formula & symmetry & method & result \\
\hline
Mg6Ti9N16 & C2/m, no. 12 & r²SCAN & volume of the unit cell (62 atoms) 621.9 Å³; volume per atom 10.03 Å³ \\
ZrCu2Be3 & P6/mmm, no. 191 & r²SCAN & cell volume (6 atoms) 70.08 Å³ \\